r2SCAN with HSE06 band edges run on LiHo3Ge2O8F2 [C2/c], Al on Ge's site finished: zero-phonon line for electron capture in charge state 0 = 4.89 eV, relaxation energy for electron capture in charge state 0 = 1.21 eV, mean energy of the phonons coupled to electron capture by a center of charge 0 = 55 meV, Huang–Rhys factor (lower bound) for electron capture in the 0 charge state = 21.8, classical activation energy for non-radiative electron capture by a centre of charge 0 = 2.82 eV, photoluminescence peak energy for radiative recombination of a conduction-band electron with the defect in charge state 0 = 3.69 eV
HSE06 hybrid DFT run on α-Ga4GeO8 [No. 12], Ga on the Ge site (Ga_Ge) (remark: further charges may be stable) finished: zero-phonon line for electron capture in charge state 0 = 3.41 eV, relaxation energy for electron capture in charge state 0 = 1.32 eV, mean energy of the phonons coupled to electron capture by a center of charge 0 = 55 meV, Huang–Rhys factor (lower bound) for electron capture in the 0 charge state = 24.2, classical activation energy for non-radiative electron capture by a centre of charge 0 = 0.83 eV, photoluminescence peak energy for radiative recombination of a conduction-band electron with the defect in charge state 0 = 2.09 eV
r2SCAN with HSE06 band edges run on Mg4P6N12S [I-43m], As on S's site finished: zero-phonon line for electron capture in charge state 0 = 3.94 eV, relaxation energy for electron capture in charge state 0 = 0.71 eV, mean energy of the phonons coupled to electron capture by a center of charge 0 = 56 meV, Huang–Rhys factor (lower bound) for electron capture in the 0 charge state = 12.6, classical activation energy for non-radiative electron capture by a centre of charge 0 = 3.71 eV, photoluminescence peak energy for radiative recombination of a conduction-band electron with the defect in charge state 0 = 3.24 eV
r2SCAN with HSE06 band edges run on Li3BN2 [P21/c], Ce on Li's site, site 4e at 0.25 0.52 0.5 (remark: further charges may be stable) finished: E_ZPL (hole capture, initial charge +1) = 3.17 eV, lattice reorganization energy λ (h⁺ capture, initial q = +1) = 0.82 eV, ⟨ħω⟩ (h⁺ capture, initial q = +1) = 62 meV, lower-bound estimate of the Huang–Rhys parameter S for hole trapping in charge state +1 = 13.3, classical hole capture barrier (q = +1) = 1.67 eV, luminescence band maximum for radiative capture of a hole by the defect with charge +1 = 2.35 eV
r2SCAN+rVV10 with HSE06 band edges run on BiSb3Te6 [No. 8], Te self-interstitial (Te_i) finished: zero-phonon line for electron capture in charge state +2 = 0.29 eV, relaxation energy for electron capture in charge state +2 = 0.28 eV, mean energy of the phonons coupled to electron capture by a center of charge +2 = 11 meV, Huang–Rhys factor (lower bound) for electron capture in the +2 charge state = 26.7, classical activation energy for non-radiative electron capture by a centre of charge +2 = 0.00 eV
r2SCAN+rVV10 with HSE06 band edges run on Al3DyCl12 [No. 151], Cl self-interstitial (Cl_i) finished: zero-phonon line for electron capture in charge state 0 = 4.30 eV, relaxation energy for electron capture in charge state 0 = 1.35 eV, mean energy of the phonons coupled to electron capture by a center of charge 0 = 32 meV, Huang–Rhys factor (lower bound) for electron capture in the 0 charge state = 42.6, classical activation energy for non-radiative electron capture by a centre of charge 0 = 1.60 eV, photoluminescence peak energy for radiative recombination of a conduction-band electron with the defect in charge state 0 = 2.94 eV
r2SCAN+rVV10 with HSE06 band edges run on Cd7MgTe8 [No. 216], Te vacancy (V_Te), Wyckoff position 16e at (0.62, 0.62, 0.62) (remark: further charges may be stable) finished: E_ZPL (hole capture, initial charge +1) = 1.31 eV, lattice reorganization energy λ (h⁺ capture, initial q = +1) = 1.06 eV, ⟨ħω⟩ (h⁺ capture, initial q = +1) = 8 meV, lower-bound estimate of the Huang–Rhys parameter S for hole trapping in charge state +1 = 141.2, classical hole capture barrier (q = +1) = 0.01 eV
r2SCAN with HSE06 band edges run on CaBi6V4O20 [P-1], Si on V's site, site 2i at 0.34 0.38 0.25 (remark: further charges may be stable) finished: zero-phonon line for electron capture in charge state 0 = 3.42 eV, relaxation energy for electron capture in charge state 0 = 1.13 eV, mean energy of the phonons coupled to electron capture by a center of charge 0 = 55 meV, Huang–Rhys factor (lower bound) for electron capture in the 0 charge state = 20.7, classical activation energy for non-radiative electron capture by a centre of charge 0 = 1.16 eV, photoluminescence peak energy for radiative recombination of a conduction-band electron with the defect in charge state 0 = 2.29 eV
r2SCAN with HSE06 band edges run on Ag2Al2TeS3 [C2], Te on S's site, site 4c at 0.25 0.29 0.7 finished: zero-phonon line for electron capture in charge state +1 = 2.09 eV, relaxation energy for electron capture in charge state +1 = 0.16 eV, mean energy of the phonons coupled to electron capture by a center of charge +1 = 35 meV, Huang–Rhys factor (lower bound) for electron capture in the +1 charge state = 4.6, classical activation energy for non-radiative electron capture by a centre of charge +1 = 5.64 eV, photoluminescence peak energy for radiative recombination of a conduction-band electron with the defect in charge state +1 = 1.92 eV
r2SCAN with HSE06 band edges run on orthorhombic TiLa2O5, N at the O position (N_O), Wyck. 4c, x/a = 0.26, y/b = 0.25, z/c = 0.38 finished: zero-phonon line for electron capture in charge state 0 = 3.08 eV, mean energy of the phonons coupled to electron capture by a center of charge 0 = 57 meV, Huang–Rhys factor (lower bound) for electron capture in the 0 charge state = 23.5, classical activation energy for non-radiative electron capture by a centre of charge 0 = 0.56 eV, photoluminescence peak energy for radiative recombination of a conduction-band electron with the defect in charge state 0 = 1.74 eV
r2SCAN+rVV10 with HSE06 band edges run on rock-salt BaS [Fm-3m], S vacancy (remark: further charges may be stable) finished: E_ZPL (hole capture, initial charge +1) = 1.73 eV, ⟨ħω⟩ (h⁺ capture, initial q = +1) = 19 meV
r2SCAN+rVV10 with HSE06 band edges run on LiNbCl6 [R-3], W on Nb's site (remark: The perfect crystal gains by a distortion that a defect or a carrier set off in another calculation, so it is probably unstable at 0 K, and these numbers are for the undistorted form) finished: E_ZPL (hole capture, initial charge 0) = 2.08 eV, lattice reorganization energy λ (h⁺ capture, initial q = 0) = 0.54 eV, ⟨ħω⟩ (h⁺ capture, initial q = 0) = 38 meV, lower-bound estimate of the Huang–Rhys parameter S for hole trapping in charge state 0 = 14.3, classical hole capture barrier (q = 0) = 1.10 eV, luminescence band maximum for radiative capture of a hole by the defect with charge 0 = 1.54 eV